DFT results

PBEsol run on Sn2SeTe in R-3m (remark: without LO-TO splitting) finished: highest zone-center phonon frequency = 147 cm-1
PBEsol run on La2Pd2Ge in Immm (remark: without LO-TO splitting) finished: highest zone-center phonon frequency = 178 cm-1